First-principles data

CaAl2Si2-type BaCd2As2 (P-3m1) by r2SCAN => volume of the conventional unit cell (Z = 1) 138.5 Å³
C5H5ClIAs (P21/m) by r²SCAN+D3(BJ) => volume of the conventional unit cell 433.6 Å³, number of atoms in the cell 26
CaIr2B2 (Fddd) by r²SCAN+rVV10 => volume of the conventional unit cell 582.0 Å³, number of formula units Z 8
VTaO4 (P21/c) by HSE06 => volume of the conventional unit cell (Z = 2) 132.9 Å³
Cu5As (Cmmm) by r2SCAN => volume of the conventional unit cell 147.4 Å³, number of formula units Z 2
LaFe2Ge2 (I4/mmm) by r2SCAN => volume of the conventional unit cell 183.2 Å³, number of formula units Z 2
In2Al3As3Sb2 (R3m) by MACE-MPA-0 (machine-learned potential) => volume of the conventional unit cell (hexagonal axes) 840.4 Å³, number of atoms in the cell 30, volume per atom 28.01 Å³
Mg3Zn3As4 (P3m1) by r²SCAN+rVV10 => volume of the conventional unit cell 193.0 Å³, number of formula units Z 1